First-principles data

SrIr2SnSb(100) (space group P4/nmm), 6.6 Å film | DFT-PBEsol | near-Fermi-level density of states (DOS, window half-width ≈ 0.2 eV): 0.602 states/eV per atom
La3Ag2Zn(110) (space group P4/mmm), 5.3 Å film | r2SCAN+SOC | near-Fermi-level density of states (DOS, window half-width ≈ 0.2 eV): 1.387 states/eV per atom
MgYScNi2 (space group I-4m2) | DFT-PBEsol | near-Fermi-level density of states (DOS, window half-width ≈ 0.2 eV): 0.846 states/eV per atom | VRH shear modulus G: 11.11 GPa | E_VRH: 31.92 GPa | C11: 100.6 GPa | C12: 77.34 GPa | C13: 65.74 GPa
ZnPbAs2 (space group I-42d) | DFT-HSE06 | near-Fermi-level density of states (DOS, window half-width ≈ 0.2 eV): 0.010 states/eV per atom
Co2NiGa3 (space group P4/mmm), -1.5% biaxial strain in the (001) plane | DFT-r2SCAN | near-Fermi-level density of states (DOS, window half-width ≈ 0.2 eV): 0.377 states/eV per atom | elastic strain energy: 1.187 meV atom⁻¹ | mean in-plane normal stress in the tension-positive convention: -1.569 GPa
Pt2CdZn (space group P4/mmm) | PBEsol+SOC | near-Fermi-level density of states (DOS, window half-width ≈ 0.2 eV): 0.236 states/eV per atom | average Fermi velocity: 10.23 10⁵ m/s
Mn4FePtPd4 (space group P4mm), on the lattice of Mn4FePtNi4 | DFT-HSE06 | near-Fermi-level density of states (DOS, window half-width ≈ 0.2 eV): 0.273 states/eV per atom | spin polarization ratio near the Fermi energy: -19.70 % | largest on-site spin moment: 4.271 Bohr magnetons
Mo3C2 (space group R-3c) | DFT (LDA) | near-Fermi-level density of states (DOS, window half-width ≈ 0.2 eV): 0.743 states/eV per atom
MgHfPtZn (space group F-43m), -0.75% biaxial strain in the (001) plane | LDA (VWN) | near-Fermi-level density of states (DOS, window half-width ≈ 0.2 eV): 0.461 states/eV per atom | average Fermi velocity: 4.290 10⁵ m/s
AgCuAl (space group P21/m) | DFT-PBEsol | near-Fermi-level density of states (DOS, window half-width ≈ 0.2 eV): 0.277 states/eV per atom
TaIrCo (space group P63/mmc), (10-10) surface, 3.7 Å film | HISS+SOC | near-Fermi-level density of states (DOS, window half-width ≈ 0.2 eV): 0.540 states/eV per atom
Bi3Se4 (space group R-3m), +2% uniaxial strain along [0001] | DFT (LDA) | near-Fermi-level density of states (DOS, window half-width ≈ 0.2 eV): 0.380 states/eV per atom
CsVAs2 (space group Fd-3m) | OFR2 | near-Fermi-level density of states (DOS, window half-width ≈ 0.2 eV): 0.536 states/eV per atom
WMoSn (space group I4/mmm), at 3 GPa | LDA (VWN) | near-Fermi-level density of states (DOS, window half-width ≈ 0.2 eV): 0.349 states/eV per atom
MoCo4Al5 (space group P4/mmm), -1% biaxial strain in the (100) plane | DFT-PBEsol | near-Fermi-level density of states (DOS, window half-width ≈ 0.2 eV): 0.634 states/eV per atom | elastic strain energy: 1.653 meV atom⁻¹ | mean in-plane normal stress in the tension-positive convention: -2.260 GPa
Ge4SiC (space group P3m1), at 15 GPa | DFT-r2SCAN | near-Fermi-level density of states (DOS, window half-width ≈ 0.2 eV): 0.152 states/eV per atom
Hf2BTe (space group R-3m) | HSE12s | near-Fermi-level density of states (DOS, window half-width ≈ 0.2 eV): 0.339 states/eV per atom | average Fermi velocity: 6.206 10⁵ m/s
Sc6PtSe2 (space group P-62m) | SCAN+rVV10 | near-Fermi-level density of states (DOS, window half-width ≈ 0.2 eV): 1.088 states/eV per atom
Sr3CaGa2 (space group P4/mmm) | DFT (LDA) | near-Fermi-level density of states (DOS, window half-width ≈ 0.2 eV): 0.800 states/eV per atom
V2Ru3Ir3 (space group R-3m), +5.4% shear strain between [0001] and [11-20] | DFT-PBEsol | near-Fermi-level density of states (DOS, window half-width ≈ 0.2 eV): 0.768 states/eV per atom | elastic strain energy: 20.25 meV atom⁻¹ | shearing stress: 8.972 GPa
W2RuCo (space group P4/mmm) | DFT (LDA) | near-Fermi-level density of states (DOS, window half-width ≈ 0.2 eV): 0.816 states/eV per atom | average Fermi velocity: 5.069 10⁵ m/s
HfTa2Mn3(110) (space group P4/mmm), 8.6 Å film | DFT-r2SCAN (remark: doubtful) | near-Fermi-level density of states (DOS, window half-width ≈ 0.2 eV): 0.706 states/eV per atom
LaMg2Zn2 (space group I4/mmm) | DFT-PBEsol | near-Fermi-level density of states (DOS, window half-width ≈ 0.2 eV): 0.869 states/eV per atom | directionally averaged bare plasma frequency: 4.583 eV | ħω_p,ab: 4.900 eV | free-carrier plasma energy in the c direction: 3.872 eV | orientation-averaged ρλ product: 11.47 10⁻¹⁶ Ω m² | in-plane ρλ product: 10.14 10⁻¹⁶ Ω m²
VHf2NbC4 (space group C2/m) | DFT-r2SCAN | near-Fermi-level density of states (DOS, window half-width ≈ 0.2 eV): 0.378 states/eV per atom
Mg3Si2 (space group P4/mbm) | DFT-r2SCAN | near-Fermi-level density of states (DOS, window half-width ≈ 0.2 eV): 0.249 states/eV per atom
zinc diarsenide (space group P-3m1) | DFT (LDA) | near-Fermi-level density of states (DOS, window half-width ≈ 0.2 eV): 0.346 states/eV per atom | average Fermi velocity: 9.567 10⁵ m/s
RbInPo (space group Cmcm) | MS0 | near-Fermi-level density of states (DOS, window half-width ≈ 0.2 eV): 0.091 states/eV per atom
V2Te3 (space group C2/m), two-dimensional crystal, 2 layers | r2SCAN+D3(BJ)+SOC | near-Fermi-level density of states (DOS, window half-width ≈ 0.2 eV): 0.556 states/eV per atom
Pd7Sn3 (space group C2/m), +3% biaxial strain in the (001) plane, other dimensions held | DFT-HSE06 | near-Fermi-level density of states (DOS, window half-width ≈ 0.2 eV): 0.348 states/eV per atom | elastic strain energy: 27.81 meV atom⁻¹ | mean in-plane normal stress in the tension-positive convention: 8.166 GPa
Ba2MnZn2As2O2 (space group I4/mmm), +0.5% biaxial strain in the (001) plane | DFT-PBEsol | near-Fermi-level density of states (DOS, window half-width ≈ 0.2 eV): 0.329 states/eV per atom | spin polarization ratio near the Fermi energy: -72.63 % | largest on-site spin moment: 3.882 Bohr magnetons | elastic strain energy: 0.019 meV atom⁻¹ | mean in-plane normal stress in the tension-positive convention: 0.311 GPa
Ca2HfZrAs4 (space group P2/m), on the lattice of Ca2HfZrP4 | LAK | near-Fermi-level density of states (DOS, window half-width ≈ 0.2 eV): 0.106 states/eV per atom
VIr2Zn (space group P4/mmm), -2% biaxial strain in the (001) plane | DFT-PBEsol | near-Fermi-level density of states (DOS, window half-width ≈ 0.2 eV): 0.793 states/eV per atom | average Fermi velocity: 4.951 10⁵ m/s | elastic strain energy: 9.141 meV atom⁻¹ | mean in-plane normal stress in the tension-positive convention: -5.277 GPa